Calculated properties

* BaSb₂B₄O₁₂ (C2/c, no. 15), at T = 600 K: r2SCAN meta-GGA a-axis lattice thermal conductivity of a single 100 nm grain 1.8 W/(m K), intragrain lattice thermal conductivity along b for a grain size of 100 nm 1.2 W/(m K), intragrain lattice thermal conductivity along c for a grain size of 100 nm 1.2 W/(m K)
* CaZnOS (calcium zinc oxysulfide) (Cmc2₁, no. 36), at T = 600 K: r2SCAN meta-GGA a-axis lattice thermal conductivity of a single 100 nm grain 3.0 W/(m K), intragrain lattice thermal conductivity along b for a grain size of 100 nm 1.9 W/(m K), intragrain lattice thermal conductivity along c for a grain size of 100 nm 2.3 W/(m K)
* Co₂FeO₄ (iron cobaltite) (Imma, no. 74), at T = 300 K: r²SCAN+U a-axis lattice thermal conductivity of a single 100 nm grain 14 W/(m K), intragrain lattice thermal conductivity along b for a grain size of 100 nm 13 W/(m K), intragrain lattice thermal conductivity along c for a grain size of 100 nm 11 W/(m K)
* BaBe2N2 (I4/mcm), at 300 K: r2SCAN meta-GGA a-axis lattice thermal conductivity of a single 100 nm grain 13 W/(m K), intragrain lattice thermal conductivity along b for a grain size of 100 nm 13 W/(m K), intragrain lattice thermal conductivity along c for a grain size of 100 nm 3.8 W/(m K)